1. VZr₂B₆ (P6/mmm): r2SCAN meta-GGA ΔH_f -0.90 eV atom⁻¹
2. Co₂TmGe₂ (I4/mmm): r2SCAN meta-GGA ΔH_f -0.54 eV atom⁻¹
3. greenockite (cadmium sulphide): r2SCAN-L ΔH_f -0.78 eV atom⁻¹ [observed: formation enthalpy -162 kJ/mol (α (hexagonal), 298 K)]
4. Fe3Co4Cu (P4/mmm): MACE-MPA-0 (machine-learned potential) ΔH_f 0.02 eV atom⁻¹
5. Bi₂Pt₃Sb₂ (P2₁/c): r2SCAN meta-GGA ΔH_f -0.33 eV atom⁻¹
6. Rb4RuO4 (C2/m): r2SCAN meta-GGA ΔH_f -1.36 eV atom⁻¹
7. Co0.254Rh0.746 (Fm-3m), random alloy: r2SCAN meta-GGA ΔH_f 0.04 eV atom⁻¹
8. Nb₂NiLaN₄ (Cmcm): r2SCAN meta-GGA ΔH_f -1.13 eV atom⁻¹